Calculated properties

| crystal | space group | functional | increase in Raman shift of the highest-energy Raman-allowed mode under a linear compression of 1% [cm-1] |
|---|---|---|---|
| thorium nickel silicide (ThNi2Si2) | No. 139 | r2SCAN meta-GGA | 27.0 |